Calculated properties

We ran GGA-PBE on CuSO4·H2O in P-1, #2 and found that its crystallographic density D_x is 3.11 g cm⁻³, its E_hull (compound itself excluded from the hull) is 6 meV per atom and its E_coh is 4.02 eV/atom.